Calculated properties

- Fe5Ni6Ge (Immm, #71): SOGGA11 calculated band gap 0.0 eV
- Na2Se(110) (Fm-3m)/Sb2S3(100) (Pnma) interface: r2SCAN+rVV10 with HSE06 band edges valence band offset E_v(film) − E_v(substrate) -0.17 eV, conduction band offset E_c(film) − E_c(substrate) 0.99 eV
- Sc2ZrCo (Cmcm, #63): DFT (r2SCAN) C44 12.7 GPa, C55 39.0 GPa, C66 41.2 GPa
- MgCuP (Pnma, #62): r2SCAN shifted to the HSE06 gap calculated absorption onset relative to the band gap 1.12 eV, direct-transition absorption onset at α = 10 × 10⁴ cm⁻¹ 2.34 eV, α_direct at λ = 589 nm 5.8 per μm, ideal solar cell efficiency η (thickness L = 0.5 μm, direct absorption) 5.1 %
- MnPS3(001) (C2/m) covered by TiW(100) (Fd-3m) [bcc (100)]: r2SCAN+rVV10 shortest nearest-neighbour distance across the interface 2.35 Å, interfacial dipole energy -0.76 eV
- BaAl2ZrO6 (R32, #155), with the lattice vectors of BaAl2TiO6: G0W0+BSE lowest direct exciton binding energy 0.528 eV, excitation energy of the lowest-lying bright excitonic state 4.310 eV, refractive index at 589 nm including excitonic effects 2.111
- NbRu3Ni2Al4 (Amm2, #38), (010) slab, 4.2 Å thick: hybrid DFT (HSE06) calculated band gap 0.0 eV
- ZrCu6Zn6 (Immm): DFT (r2SCAN) lightness (L*) 85, CIE 1976 a* coordinate 1, b* (CIELAB color) 10, C* 10
- MgFe2RuC (P4/mmm): r2SCAN+SOC Fe orbital moment for magnetization along the c axis 0.066 Bohr magnetons
- W2Mo2GeSi7 (P4mm, #99): DFT (PBEsol) lowest optical-branch frequency at the BZ center (negative for an imaginary mode) 86.97 1/cm, phonon-induced electrical resistivity parallel to the basal plane at 300 K 17.13 μΩ cm, e-ph resistivity at 300 K (I ∥ c) 11.93 μΩ cm, dimensionless electron–phonon coupling λ_el-ph 0.095, mean free path of electrons at 300 K 35.10 nm
- bixbyite In2O3 (Ia-3, #206), fluorine-for-oxygen substitution next to an indium monovacancy (F_O–V_In): hybrid DFT (HSE06) (remark: the host may rearrange around F_O–v_In(+1)) binding energy of the complex (positive = bound) for (F_O–V_In)^1+ from F_O^1+ + V_In^0 0.84 eV
- Li3PuCl8 (R-3m, #166): r2SCAN+rVV10 basal-plane hole effective mass 13 m_e, effective hole mass along the crystallographic c axis 3.8 m_e